Calculated properties

With DFT (r2SCAN), we obtain for In4AgMg5(1 0 0) (P4/mmm, No. 123) (terminated by In (out of AgIn4) over 2 Mg (out of 5 Mg), AgIn3 (out of AgIn4) and 5 Mg) a work function of 3.93 eV. With DFT (r2SCAN), we obtain for the (3-1-24) surface of La7AcZr6N14 (R-3) a work function of 1.71 eV. With hybrid DFT (HSE06), we obtain for Ni3W(10-10) (P6_3/mmc, No. 194) (t_film = 8.7 Å) a work function of 4.79 eV. Calculations on Au4RhY5(1 1 0) (P4/mmm, No. 123) (t_film = 7.5 Å) with DFT (PBEsol) yield a work function of 3.38 eV. Calculations on IrCa3Si3(0 1 1) (Cmcm, No. 63) with DFT (r2SCAN) yield a work function of 2.46 eV. Calculations on a sheet of HfTaS2Se2 (C2/m) (4 layers) with r2SCAN+D3(BJ) (remark: doubtful) yield a work function of 5.07 eV. With r2SCAN+rVV10, we obtain for the (01-15) surface of Pb3Te4 (R-3m) a work function of 4.51 eV. With DFT (r2SCAN), we obtain for AlRhFeTi(1 1 1) (F-43m, No. 216) (terminated by Ti over Rh) a work function of 3.33 eV. Calculations on Al7Au3Sm(0001) (R-3c, No. 167) (terminated by half a layer of Sm over 3 Al) with DFT (r2SCAN) yield a work function of 3.91 eV. Calculations on the (101) surface of Pd5Sn2 (Pnma) with DFT (r2SCAN) yield a work function of 4.42 eV. With DFT (r2SCAN), we obtain for Ru3Zr2Sc(0 0 1) (P4/mmm, No. 123) (terminated by Ru over Zr) a work function of 3.96 eV. With r2SCAN+rVV10, we obtain for the (100) surface of HfTa2C (Cmmm) a work function of 4.61 eV. Calculations on Sn8Fe7(1 0 0) (P2/m, No. 10) (terminated by Sn over Fe) with DFT (r2SCAN) yield a work function of 4.40 eV. Calculations on Be5Fe(1 0 0) (F-43m, No. 216) (terminated by half a layer of Be over 2 Be) with DFT (r2SCAN) yield a work function of 4.87 eV. Calculations on CuSi(1 1 0) (Immm, No. 71) with DFT (r2SCAN) yield a work function of 4.79 eV. With DFT (r2SCAN), we obtain for ZrSiO(0 4 1) (Cmcm, No. 63) a work function of 3.99 eV.